Simulation summary

Na2Tm2B2TeO10 in P21/c (T/K = 600) was studied in r2SCAN, where its κ_L along a equals 1.7 W/(m K), its κ_L,b equals 1.7 W/(m K) and its κ_lat (c axis) equals 2.4 W/(m K).